DFT results

compound & space group & functional & result \\
\hline
ScMgSn & Pnma, orthorhombic & r2SCAN & mean Bader charge on scandium atoms 1.40 e; mean Bader charge on magnesium atoms 1.46 e; mean Bader charge on tin atoms -2.86 e \\
zircon DyVO$_4$ & - & r2SCAN & mean Bader charge on dysprosium atoms 2.28 e; mean Bader charge on vanadium atoms 2.27 e; mean Bader charge on oxygen atoms -1.14 e \\
NbNi$_2$Zn$_2$ & Cmmm, orthorhombic & r2SCAN & mean Bader charge on niobium atoms 0.82 e; mean Bader charge on nickel atoms -0.53 e; mean Bader charge on zinc atoms 0.12 e \\
C$_{14}$H$_{12}$Br$_2$N$_8$O$_4$Pd & P-1, triclinic & r2SCAN+rVV10 & mean Bader charge on palladium atoms 0.74 e; mean Bader charge on carbon atoms 0.94 e; mean Bader charge on oxygen atoms -1.21 e; mean Bader charge on nitrogen atoms -1.28 e; mean Bader charge on hydrogen atoms 0.18 e; mean Bader charge on bromine atoms -0.49 e \\
Ta2Fe7 & Fmmm & r2SCAN & mean Bader charge on tantalum atoms 1.02 e; mean Bader charge on iron atoms -0.29 e \\
HfSe & P-6m2, hexagonal & r2SCAN & mean Bader charge on hafnium atoms 1.35 e; mean Bader charge on selenium atoms -1.35 e \\
C5H8ClN3 & C2/m & r2SCAN+rVV10 & mean Bader charge on carbon atoms 0.41 e; mean Bader charge on hydrogen atoms 0.33 e; mean Bader charge on nitrogen atoms -1.30 e; mean Bader charge on chlorine atoms -0.78 e \\
KAgTeF$_6$ & P3, trigonal & r2SCAN & mean Bader charge on potassium atoms 0.91 e; mean Bader charge on silver atoms 0.78 e; mean Bader charge on tellurium atoms 2.76 e; mean Bader charge on fluorine atoms -0.74 e \\
Y2IrInC & P4/mmm & r2SCAN & mean Bader charge on yttrium atoms 1.69 e; mean Bader charge on iridium atoms -0.85 e; mean Bader charge on indium atoms -1.08 e; mean Bader charge on carbon atoms -1.44 e \\
VCr$_3$Mn$_2$ & Cm, monoclinic & r2SCAN & mean Bader charge on vanadium atoms 0.48 e; mean Bader charge on chromium atoms 0.00 e; mean Bader charge on manganese atoms -0.24 e \\
Sr$_3$Ni$_6$Sb$_4$As$_2$ & Immm, orthorhombic & r2SCAN & mean Bader charge on strontium atoms 1.39 e; mean Bader charge on nickel atoms -0.19 e; mean Bader charge on antimony atoms -0.45 e; mean Bader charge on arsenic atoms -0.62 e \\
MgCrF$_6$ & P312, trigonal & r2SCAN+U & mean Bader charge on magnesium atoms 1.81 e; mean Bader charge on chromium atoms 2.36 e; mean Bader charge on fluorine atoms -0.70 e \\